Computed values

At the MACE-MPA-0 (machine-learned potential) level, In$_2$GaAlAs$_2$N$_2$ (Pm, no. 6) shows a conventional cell volume of 151.8 Å³ and a number of formula units Z of 1.
At the r2SCAN+SOC level, ZnRu$_2$B$_2$ (P4/mbm, no. 127) shows a conventional cell volume (10 atoms) of 102.2 Å³.
According to DFT-PBEsol, Y$_4$GaSi$_3$ (Cm, no. 8) (remark: doubtful: it relaxed to a cell whose proportions differ from the given one's by over 8%) has a conventional cell volume (16 atoms) of 345.2 Å³.
According to DFT-r2SCAN, chalcopyrite copper aluminum diselenide (I$\bar{4}$2d, no. 122) has a conventional cell volume (Z = 4) of 345.0 Å³ and a volume per atom of 21.56 Å³.